Simulation summary

According to r²SCAN, Be4HfN4 (R3m) has a unit cell volume (hexagonal axes, 27 atoms) of 228.4 Å³.

According to PET-OMat-S (machine-learned potential), Ba<sub>2</sub>ZnPBi (Cmc2<sub>1</sub>) has a unit cell volume (20 atoms) of 675.8 Å³.

At the PET-OMat-S (machine-learned potential) level, Tl<sub>2</sub>VCS (P-6m2) shows a unit cell volume of 102.0 Å³ and a number of formula units Z of 1.

At the r2SCAN+D4 level, Cd<sub>4</sub>O<sub>3</sub>(OH)<sub>2</sub> (P-3m1) shows a unit cell volume (Z = 1) of 125.5 Å³ and a volume per atom of 11.41 Å³.